Ti₅NbIr₂ (P4̄m2) was studied in r2SCAN meta-GGA, where its average Bader volume of Ti equals 11.2 Å³, its average Bader volume of Nb equals 16.5 Å³ and its average Bader volume of Ir equals 27.1 Å³.